Simulation summary

With DFT-PBE, we obtain for La2Rh9B6 (P6/mmm, no. 191) a density ρ of 8.81 g/cm3, a decomposition energy (negative if stable) of -74 meV atom⁻¹, a cohesive energy of 6.38 eV atom⁻¹ and a DOS at the Fermi level of 0.24 per eV per atom.